| Crystal | Symmetry | Theory | Result |
|---|---|---|---|
| Ba2Sr2O3 | Cmm2 | r2SCAN | unit cell volume 407.5 Å³; number of formula units Z 2 |
| HgP | C2/m, #12 | r2SCAN | unit-cell volume 199.0 Å³; number of atoms in the cell 8; volume per atom 24.87 Å³ |
| Ba2BiNbO6 | C2/m, #12 | SCAN+rVV10 | cell volume (20 atoms) 312.2 Å³; volume per atom 15.61 Å³ |
| CoP | Pnma | vdW-DF-cx | conventional cell volume 89.60 Å³; number of formula units Z 4 |
| MoW5Co2 | P-4m2, #115 | PBEsol | cell volume V 115.0 Å³; number of formula units Z 1 |
| Pd5Pb | C2/m, #12 | r2SCAN | unit cell volume (24 atoms) 390.5 Å³; volume per atom 16.27 Å³ |
| ordered Ge0.25Sn0.75O2 | P-4m2, #115 | PBE | conventional cell volume (12 atoms) 160.6 Å³; volume per atom 13.38 Å³ |
| Y3Pd3Ga8 | Immm, #71 | r2SCAN | volume of the conventional unit cell (Z = 2) 504.8 Å³ |